Computed values

Crystal  Space group  Method  Remark  Total magnetic moment [μB/formula unit]
Ga₄SnSb₂Se  I-42m  r²SCAN+rVV10  -  0.00
MnFe2Co2Ni7  P2/m  r²SCAN  another spin order may be lower  17.55
lanthanum monosulfide  P6₃/mmc  r²SCAN  -  0.00
Ag2CdSiTe4  I-4  r²SCAN  -  0.00
cubic triniobium tin  -  PBEsol  -  0.00
MnNi₃Al₄  P4/mmm  WC  other calculations of this phase find no net moment  1.93
CuMnTeO₆  P1  r²SCAN+U  -  2.00
ScZr₂In  I4/mmm  r²SCAN  -  0.00
Cr3Co  Pm-3n  r²SCAN-L  -  2.17
SnVO₄  C2/c  r²SCAN  -  0.00
nitrosyl fluoride  P2₁2₁2₁  r²SCAN+rVV10  -  0.00
BaAuInS3  Cmcm  r²SCAN+rVV10  -  0.00